First-principles data

AuTi4N3 (space group #194) by r²SCAN => NN Ti–N separation 2.06 Å, NN Au–Ti separation 2.85 Å